r²SCAN gives FeCo3B2 (110) in Fmm2 (3.6 Å film) a density of states within about 0.2 eV of the Fermi level of 0.412 states/eV per atom, a spin polarisation near the Fermi level of -6.33 % and a largest spin moment on one atom of 2.892 μB.
GGA-PBE predicts that rutile ruthenium oxide has a density of states within about 0.2 eV of the Fermi level of 0.601 states/eV per atom.
rVV10 predicts that rutile molybdenum(IV) oxide (001) in P42/mnm (6.7 Å film) has a density of states within about 0.2 eV of the Fermi level of 0.225 states/eV per atom.
LAK gives A15 V3Ge a density of states within about 0.2 eV of the Fermi level of 1.209 states/eV per atom.
r²SCAN predicts that fluorite-type platinum dialuminide in Fm-3m has a density of states within about 0.2 eV of the Fermi level of 0.373 states/eV per atom, a mean Fermi velocity of 10.42 10⁵ m/s, a Drude plasma energy (mean over directions) of 8.146 eV and a resistivity times mean free path, ρλ (mean over directions) of 8.229 10⁻¹⁶ Ω m².
WC gives IrCuGa2 in P4/mmm a density of states within about 0.2 eV of the Fermi level of 0.370 states/eV per atom and a mean Fermi velocity of 4.459 10⁵ m/s.
GGA-PBE gives rock-salt tantalum monocarbide (+1.6% biaxial strain in the (001) plane, other dimensions held) a density of states within about 0.2 eV of the Fermi level of 0.334 states/eV per atom, a mean Fermi velocity of 9.176 10⁵ m/s, an energy relative to the unstrained cell of 13.25 meV/atom and a mean in-plane stress, positive in tension of 12.25 GPa.
vdW-DF-cx gives full-Heusler LuNi2Sn a density of states within about 0.2 eV of the Fermi level of 0.654 states/eV per atom and a mean Fermi velocity of 3.903 10⁵ m/s.